Crystal, Space group, Method, Calculated bandgap energy [eV]
Cs2RbKBr4, P2/m, HSE06 hybrid DFT, 5.52
Ca2Mg3Cu, R-3m, r2SCAN meta-GGA, 0.00